First-principles data

DFT-LDA run on AlNaS3SeZn2 (space group Cm, monoclinic) finished: formation energy per atom = -0.98 eV per atom
r2SCAN+rVV10 run on C18H10FeN4 (space group P-1) finished: formation energy per atom = 0.22 eV per atom
r2SCAN+U run on BaFeO3 (barium iron oxide) (space group Cmcm, orthorhombic) finished: formation energy per atom = -2.12 eV per atom
PET-OMat-S (machine-learned potential) run on SrGaAlS4 (strontium gallium aluminum sulfide) (space group P4/nbm, tetragonal) finished: formation energy per atom = -1.31 eV per atom
r2SCAN+rVV10 run on K3RaBr4 (space group P63/mmc) finished: formation energy per atom = -1.92 eV per atom
HSE06 hybrid DFT run on PS4Sc4 (space group I4/m, tetragonal) (remark: doubtful: it includes the strain energy of another functional's geometry) finished: formation energy per atom = -1.99 eV per atom
DFT-LDA run on TiNb2Si2 (titanium niobium silicide) (space group P4/mbm, tetragonal) (remark: doubtful: it includes the strain energy of another functional's geometry) finished: formation energy per atom = -0.81 eV per atom
r2SCAN+rVV10 run on Pb2ZnO2I2 (space group C2/m) finished: formation energy per atom = -1.13 eV per atom
DFT (PBEsol) run on HfTiNbPb (space group P4mm) finished: formation energy per atom = -0.11 eV per atom
r2SCAN+U run on MgO7P2V (space group P-1, triclinic) finished: formation energy per atom = -2.66 eV per atom
DFT-LDA run on ordered InP0.25As0.5Sb0.25 (space group R3m, rhombohedral) finished: formation energy per atom = -0.15 eV per atom
LAK run on Ti4CuZn intermetallic (space group P4/mmm, tetragonal) finished: formation energy per atom = -0.13 eV per atom